DFT results

With PET-OMat-S (machine-learned potential), we obtain for ZnFe₄Ti in #216 a volume of 12 Å³ per atom.

Calculations on Zn₅MgBa₆ in #65 with DFT-r2SCAN yield a resistivity times mean free path along worst axis of 20.3 ×10⁻¹⁶ Ω m².

With DFT-r2SCAN, we obtain for the (100) face of double perovskite MoZnBa₂O₆ (outermost layer half a plane of Ba, subsurface O) a surface energy of 1.0 J/m².

Calculations on CdCu₂SiSe₄ in #121 (temperature: 300, mass of: Cd, mass: 24.3) with Boltzmann equation in r2SCAN, with Cd's mass set to 24.3 yield a share of the lattice thermal conductivity that is tunnelling between modes at 300 K by the Boltzmann equation in r2SCAN, with one element's mass changed of 3.16 %, a share of the heat-carrying phonons' scattering that is by four-phonon collisions at 300 K by the Boltzmann equation in r2SCAN, with one element's mass changed of 16.7 %, a free path beyond which half of the heat is carried at 300 K by the Boltzmann equation in r2SCAN, with one element's mass changed of 107.0 nm, a lattice thermal conductivity along a at 300 K by the Boltzmann equation in r2SCAN, with one element's mass changed of 3.88 W/(m K), a lattice thermal conductivity along b at 300 K by the Boltzmann equation in r2SCAN, with one element's mass changed of 3.88 W/(m K) and a lattice thermal conductivity along c at 300 K by the Boltzmann equation in r2SCAN, with one element's mass changed of 3.18 W/(m K).

Calculations on FeTi₂B₂ in #127 with DFT-r2SCAN yield a shear modulus of 192 GPa, a Young's modulus of 447 GPa, a Poisson ratio of 0.17, a density of 5.61 g/cm³, a hydrostatic bulk modulus of 223 GPa and a universal anisotropy index of 0.12.

Calculations on antimony-121 Mössbauer spectra of Nb₂CSb₂ in #166 with r2SCAN+rVV10 yield an isomer shift against InSb (Sb) of -2.70 mm/s, a quadrupole coupling (Sb) of 16.20 mm/s, a field gradient Vzz (Sb) of -37.0 ×10²¹ V/m² and a field gradient's asymmetry (Sb) of 0.00.

Calculations on Ag₃₂ZrSc₃₁ in #229 with DFT-r2SCAN (remark: the magnetic order is undecided) yield a largest atomic moment of 0.84 μB, a magnetisation of 0.00 T, a size of the spin polarisation at Fermi level of 0.00 % and a lead of parallel spins over the best other order of -1 meV per magnetic atom.

Calculations on InPb₂NaCl₆ in #146 with r2SCAN+rVV10 yield a mean Bader charge (Na) of 0.89 e, a mean Bader charge (Pb) of 1.33 e, a mean Bader charge (In) of 0.79 e and a mean Bader charge (Cl) of -0.72 e.